Computed values

tetragonal Cs2V4O9 (I-42d, No. 122)
functional: PBEsol+DMFT at 600 K
magnetic-ion contribution to the states at the poorer edge of that gap: 81 %

tetragonal Pd5AlI2 (I4/mmm, No. 139)
functional: r2SCAN+rVV10
interband imaginary permittivity ε″ at 0.5 eV: 30
interband imaginary permittivity ε″ at 0.75 eV: 11
interband imaginary permittivity ε″ at 1 eV: 9.7
interband imaginary permittivity ε″ at 1.25 eV: 14
interband imaginary permittivity ε″ at 1.5 eV: 17
interband imaginary permittivity ε″ at 2 eV: 24

monoclinic Be2Sn2AsP3 (C2, No. 5), S-on-P substitution
functional: the study of a defect in HSE06 (with r2SCAN's lattice and size correction)
HSE06 donor charge transition level below the conduction band minimum: 0.14 eV
HSE06 defect acceptor level above the VBM: 1.43 eV
HSE06 depth of the defect's deepest level from the nearer band edge: 0.14 eV

monoclinic FePd6Au2 (C2/m, No. 12)
functional: r2SCAN+SOC
μ_orb of Au (spins ∥ b): 0.024 Bohr magnetons